{"compound": "orthorhombic Ba-Sr compound BaSr2", "space_group": "Immm, #71", "method": "r²SCAN", "K_0 [GPa]": 10}
{"compound": "tetragonal Zr-Pd-Ga compound ZrPd5Ga", "space_group": "P4/mmm, #123", "method": "MACE-MPA-0 (machine-learned potential)", "K_0 [GPa]": 147}
{"compound": "monoclinic La-Au-Sn compound La3Au2Sn4", "space_group": "C2/m, #12", "method": "r²SCAN", "K_0 [GPa]": 66}
{"compound": "monoclinic Sr2Ir2Si (strontium iridium silicide)", "space_group": "C2/c, #15", "method": "r²SCAN", "K_0 [GPa]": 92}